Calculated properties

With DFT (r2SCAN), we obtain for Hf2ZrCo3 (Cmmm) a L* of 72, a redness (a*) of 2, a color parameter b* of -6 and a CIELAB chroma C* of 6.
With DFT (r2SCAN), we obtain for CaLaAlO4 (I4mm) (temperature: 300 K) a 3rd-order/2nd-order force ratio in percent for thermal displacements with classical statistics of 10, a percentage of the inverse lifetime of heat-carrying phonons due to four-phonon collisions of 12 and a coherence contribution to lattice thermal conductivity in percent of 7.
Calculations on the (0001) facet of Ti4C3Bi (P6_3/mmc) with DFT (r2SCAN) yield a workfunction of 4.7 eV.
With r2SCAN+rVV10, we obtain for Rb2Cu2ZrSe4 (C2/m) an occupation n_4p per Rb atom of 6.0, an EF-referenced center of mass of the occupied Rb 4p partial DOS of -12.04 eV, an occupation n_3d per Cu atom of 9.8, an EF-referenced center of mass of the occupied Cu 3d partial DOS of -2.40 eV, an occupation n_4d per Zr atom of 2.7 and an occupation n_4p per Se atom of 4.9.
With DFT (r2SCAN), we obtain for NaPS3 (Immm) an average volume per atom of 25 Å³ per atom.
Calculations on amorphous Bi–Ga–Al–Te–O (9.1 at.% Bi, 5.5 at.% Ga, 4 at.% Al, 17.9 at.% Te and 63.6 at.% O) with r2SCAN+rVV10 (remark: a learned potential made the glass) yield a mass density ρm of 6.023 g/cm^3, a Young's modulus of 48.859 GPa, a mean number of nearest neighbours around a cation of 4.447, an average distance between bonded atoms of 2.044 angstrom and an E_form of -1.491 eV per atom.
Calculations on BiGaTeO6 (P312) with DFT (r2SCAN) yield a relative change in cell parameter a (%) for a relative volume change of 1% of 0.23 and a percent change in lattice parameter c per 1% change in volume of 0.54.
Calculations on a neutral titanium monovacancy (V_Ti) (site 1 of 2) in Ti3CoS6 (R-3) (30-atom supercell) with mTASK (remark: doubtful) yield a spin polarization P close to the Fermi level of -10.36 % and a net spin magnetisation per cell of 2.067 Bohr magnetons.